With DFT-r2SCAN, we obtain for the (0001) surface of Sc6MoO12 (R-3) (ending in 3 O over 3 O and 3 Sc) an outward relaxation of surface O atoms relative to the slab center of -0.04 Å.
Calculations on CaCr$_{2}$Bi$_{2}$ (P2$_{1}$/m) with DFT-r2SCAN yield a formation enthalpy of -0.3 eV atom⁻¹.